Calculated properties

cubic Tb<sub>2</sub>V<sub>2</sub>O<sub>7</sub> (Fd-3m, No. 227); r2SCAN+U; unit cell volume (Z = 8) 1008 Å³